Task: estimate the r2SCAN result for Ni20Al3B6 (Fm-3m).
Answer: absorption of a small sphere in water (400 to 700 nm) 18 μm²/μm³ and absorption of a small sphere in water (700 to 1350 nm) 4.8 μm²/μm³

Task: estimate the r2SCAN result for MgIr8 (I4/mmm).
Answer: absorption of a small sphere in water (400 to 700 nm) 8.8 μm²/μm³ and absorption of a small sphere in water (700 to 1350 nm) 2.3 μm²/μm³

Task: estimate the r2SCAN result for PtAg6Au5 (Immm).
Answer: absorption of a small sphere in water (400 to 700 nm) 29 μm²/μm³ and absorption of a small sphere in water (700 to 1350 nm) 2.4 μm²/μm³

Task: estimate the r2SCAN result for Th2Cu4GaSi3 (P-4m2).
Answer: absorption of a small sphere in water (400 to 700 nm) 13 μm²/μm³ and absorption of a small sphere in water (700 to 1350 nm) 5.6 μm²/μm³

Task: estimate the r2SCAN result for Lu6Ni2Sn (Immm).
Answer: absorption of a small sphere in water (400 to 700 nm) 17 μm²/μm³ and absorption of a small sphere in water (700 to 1350 nm) 5.6 μm²/μm³

Q: What does r2SCAN give for Ba3In2Si4 (C2/m)?
A: The absorption of a small sphere in water (400 to 700 nm) is 10 μm²/μm³ and the absorption of a small sphere in water (700 to 1350 nm) is 3.8 μm²/μm³.

Task: estimate the r2SCAN result for Hf2NiPt5 (Pbam).
Answer: absorption of a small sphere in water (400 to 700 nm) 7.1 μm²/μm³ and absorption of a small sphere in water (700 to 1350 nm) 1.4 μm²/μm³

Q: What does r2SCAN+rVV10 give for Ag2MgInTe4 (I-4)?
A: The absorption of a small sphere in water (400 to 700 nm) is 6.7 μm²/μm³ and the absorption of a small sphere in water (700 to 1350 nm) is 12 μm²/μm³.

Task: estimate the r2SCAN result for Sc5HfNi6 (Immm).
Answer: absorption of a small sphere in water (400 to 700 nm) 19 μm²/μm³ and absorption of a small sphere in water (700 to 1350 nm) 9.9 μm²/μm³

Task: estimate the r2SCAN result for Y4MgS5 (I4/m).
Answer: absorption of a small sphere in water (400 to 700 nm) 54 μm²/μm³ and absorption of a small sphere in water (700 to 1350 nm) 6.5 μm²/μm³

Task: estimate the r2SCAN result for Mg2ZnIn (Pmmm).
Answer: absorption of a small sphere in water (400 to 700 nm) 6.7 μm²/μm³ and absorption of a small sphere in water (700 to 1350 nm) 1.9 μm²/μm³

Q: What does r2SCAN give for SrPdAs (I4_1md)?
A: The absorption of a small sphere in water (400 to 700 nm) is 22 μm²/μm³ and the absorption of a small sphere in water (700 to 1350 nm) is 13 μm²/μm³.